Calculated properties

Zn2BaCs2S4 (space group C2/m) was studied in DFT-HSE06, where its energy of formation equals -1.4 eV per atom.